Compound & Symmetry & Functional & K0 [GPa] \\
\hline
orthorhombic CaAg₁₀Zn₂ & Fmmm, #69 & DFT-r2SCAN & 89 \\
Y2Ir4AlGe3 & P-4m2 & DFT-r2SCAN & 172 \\
orthorhombic Ba₃(CN₂)₂ & Immm, #71 & DFT-r2SCAN & 43 \\
monoclinic ScTeSe₄ & C2/m, #12 & r2SCAN+rVV10 & 36 \\